DFT results

r2SCAN+U run on Ni₀.₇₅Co₀.₂₅TiO₃ in R3̄, No. 148, substitutionally disordered alloy finished: density = 5.04 g/cm³, volume above Vegard's law = 0.0 %
r2SCAN+U run on Zn₂MnTa₂O₈ in C2/c, No. 15, (110) slab, outermost layer Zn (out of ZnO), subsurface O, O (out of ZnO) and Mn finished: moment within spheres of topmost atoms (Mn) = 4.02 μB